Computed values

1. SrAg2F8 [I422]: DFT-r2SCAN unit-cell volume (22 atoms) 348.6 Å³, volume per atom 15.84 Å³
2. monoclinic C9H7ClN2S2 [P21]: r²SCAN+rVV10 conventional cell volume (Z = 2) 499.4 Å³